Computed values

We ran r²SCAN shifted to the HSE06 gap on ordered Mg₀.₅Cd₀.₅O (Pmmn) and found that its refractive index for 589 nm light polarised parallel to the a-axis is 1.99, its refractive index n along [010] at λ = 589 nm is 2.08 and its n (E ∥ c, λ = 589 nm) is 2.07.
When Al₃NpB₄O₁₂ (C2) is calculated with r²SCAN shifted to the HSE06 gap, the refractive index at 589 nm for light polarized at 47° to a is 1.71, the refractive index at 589 nm at 24° to the c axis is 1.77 and the refractive index n along [010] at λ = 589 nm is 1.79.
We ran r²SCAN+rVV10 shifted to the HSE06 gap on C₁₃H₁₀BrNO (P2₁) and found that its refractive index at 589 nm for light polarized at 14° to a is 1.69, its refractive index n along [010] at λ = 589 nm is 1.96 and its refractive index at 589 nm at 20° to the c axis is 2.49.
We ran r²SCAN shifted to the HSE06 gap on WPtBaO₆ (P312) and found that its ordinary-ray index of refraction at a wavelength of 589 nm is 2.33 and its n (E ∥ c, λ = 589 nm) is 2.07.
When AsSe2 (C2/m) is calculated with r²SCAN+rVV10 shifted to the HSE06 gap, the RI (λ = 589 nm, ⊥ ab plane) is 3.71, the refractive index n along [010] at λ = 589 nm is 5.45 and the refractive index for 589 nm light polarised parallel to the a-axis is 5.90.
When platinum(IV) sulfide (R3̄m) is calculated with r²SCAN+rVV10 shifted to the HSE06 gap, the ordinary-ray index of refraction at a wavelength of 589 nm is 4.37 and the n (E ∥ c, λ = 589 nm) is 3.88.
When AlAgP₂S₆ (C2) is calculated with r²SCAN+rVV10 shifted to the HSE06 gap, the RI (λ = 589 nm, ⊥ ab plane) is 2.34, the refractive index for 589 nm light polarised parallel to the a-axis is 2.79 and the refractive index n along [010] at λ = 589 nm is 2.79.
When Cr₃SeI₆Br (P3m1) is calculated with r²SCAN+U+rVV10 shifted to the HSE06 gap, the ordinary-ray index of refraction at a wavelength of 589 nm is 3.47 and the n (E ∥ c, λ = 589 nm) is 3.39.
We ran r²SCAN+U shifted to the HSE06 gap on VGaIn₂O₆ (R3) and found that its ordinary-ray index of refraction at a wavelength of 589 nm is 2.12 and its n (E ∥ c, λ = 589 nm) is 2.05.
We ran r²SCAN+rVV10 shifted to the HSE06 gap on Al₂InAs₃ (Cc) and found that its refractive index at 589 nm at 20° to the c axis is 3.41, its refractive index n along [010] at λ = 589 nm is 3.44 and its refractive index at 589 nm for light polarized at 40° to a is 3.46.
When Bi₃PoCl₇ (P3m1) is calculated with r²SCAN+rVV10 shifted to the HSE06 gap, the ordinary-ray index of refraction at a wavelength of 589 nm is 2.52 and the n (E ∥ c, λ = 589 nm) is 2.45.
We ran r²SCAN+U shifted to the HSE06 gap on Na₂CoH₂P₂O₆ (P2₁2₁2₁) and found that its refractive index for 589 nm light polarised parallel to the a-axis is 1.63, its refractive index n along [010] at λ = 589 nm is 1.63 and its n (E ∥ c, λ = 589 nm) is 1.62.
When Cu₂La₂O₅ (P4₂/m) is calculated with r²SCAN shifted to the HSE06 gap, the ordinary-ray index of refraction at a wavelength of 589 nm is 2.19 and the n (E ∥ c, λ = 589 nm) is 2.48.
We ran r²SCAN+U shifted to the HSE06 gap on NbNiMg₃₀O₃₂ (P4/mmm) and found that its ordinary-ray index of refraction at a wavelength of 589 nm is 1.69 and its n (E ∥ c, λ = 589 nm) is 1.74.
We ran r²SCAN shifted to the HSE06 gap on RbScCr2O8 (C2/m) and found that its principal refractive index at 589 nm (axis close to the bc-plane normal) is 2.00, its refractive index at 589 nm at 7° to the c axis is 2.03 and its refractive index n along [010] at λ = 589 nm is 2.03.
When Zn₅CsCl₁₁ (C2/m) is calculated with r²SCAN+rVV10 shifted to the HSE06 gap, the refractive index at 589 nm for light polarized at 26° to a is 1.78, the refractive index n along [010] at λ = 589 nm is 1.82 and the refractive index at 589 nm at 54° to the c axis is 1.83.
We ran r²SCAN shifted to the HSE06 gap on IrSr₄O₆ (R3̄c) and found that its ordinary-ray index of refraction at a wavelength of 589 nm is 1.21 and its n (E ∥ c, λ = 589 nm) is 1.78.
We ran r²SCAN+rVV10 shifted to the HSE06 gap on GdLiNa₂I₆ (C2) and found that its refractive index n for 589 nm light polarised almost normal to the a–b plane is 1.94, its refractive index at 589 nm for light polarized at 3° to a is 1.95 and its refractive index n along [010] at λ = 589 nm is 1.95.
When GaSiPS (P3m1) is calculated with r²SCAN+rVV10 shifted to the HSE06 gap, the ordinary-ray index of refraction at a wavelength of 589 nm is 3.00 and the n (E ∥ c, λ = 589 nm) is 2.81.
We ran r²SCAN+rVV10 shifted to the HSE06 gap on PbSrNa₂Br₆ (R3) and found that its ordinary-ray index of refraction at a wavelength of 589 nm is 1.92 and its n (E ∥ c, λ = 589 nm) is 1.89.
We ran r²SCAN+U shifted to the HSE06 gap on CoAs2O6 (P-31m) and found that its ordinary-ray index of refraction at a wavelength of 589 nm is 2.01 and its n (E ∥ c, λ = 589 nm) is 1.95.
We ran r²SCAN+rVV10 shifted to the HSE06 gap on C₁₁H₁₇NO (C2) and found that its refractive index at 589 nm for light polarized at 47° to a is 1.58, its refractive index n along [010] at λ = 589 nm is 1.71 and its refractive index at 589 nm at 25° to the c axis is 1.76.
When SnCdRb₂Se₄ (I4̄2m) is calculated with r²SCAN+rVV10 shifted to the HSE06 gap, the ordinary-ray index of refraction at a wavelength of 589 nm is 2.41 and the n (E ∥ c, λ = 589 nm) is 2.65.
We ran r²SCAN+rVV10 shifted to the HSE06 gap on InZnKP₂ (C2/m) and found that its refractive index at 589 nm at 4° to the c axis is 3.07, its refractive index n along [010] at λ = 589 nm is 3.12 and its principal refractive index at 589 nm (axis close to the bc-plane normal) is 3.50.